At the DFT-PBEsol level, Sc₂YSe₃ (space group P3̄m1) shows a cell volume V of 124.5 Å³ and a number of atoms in the cell of 6.

At the DFT-r2SCAN level, Si₅GeP₈ (space group Pm) shows a cell volume V of 286.1 Å³, a number of formula units Z of 1 and a volume per atom of 20.43 Å³.

At the r²SCAN+rVV10 level, InSmSrSeS₃ (space group Pnma) shows a cell volume V (28 atoms) of 669.5 Å³.

According to r²SCAN+rVV10, tellurium dioxide (space group C2/c) has a cell volume V of 183.8 Å³ and a number of formula units Z of 4.

According to WC, half-Heusler RuZrTe has a cell volume V (12 atoms) of 249.1 Å³ and a volume per atom of 20.76 Å³.

At the DFT-PBEsol level, HfSi2O6 (space group C222) shows a cell volume V of 309.6 Å³, a number of formula units Z of 2 and a volume per atom of 17.20 Å³.

According to DFT-r2SCAN, Sc₄BBr₂Cl₃ (space group C2/m) has a cell volume V (20 atoms) of 436.4 Å³ and a volume per atom of 21.82 Å³.

According to DFT-PBEsol, SnHgAg₂STe₃ (space group Cm) has a cell volume V (16 atoms) of 485.3 Å³ and a volume per atom of 30.33 Å³.

At the PET-OMAD-S (machine-learned potential) level, Zr3Si3P8 (space group P-6) shows a cell volume V (Z = 1) of 261.8 Å³.

According to r²SCAN+rVV10, Bi₈W₆₀Zr₈Cs (space group Cmmm) has a cell volume V (154 atoms) of 2909 Å³ and a volume per atom of 18.89 Å³.

According to vdW-DF-cx, antifluorite diberyllium boride has a cell volume V (12 atoms) of 96.36 Å³.

At the DFT-r2SCAN level, La3Si2N3O4 (space group I-4m2) shows a cell volume V (Z = 2) of 285.4 Å³ and a volume per atom of 11.89 Å³.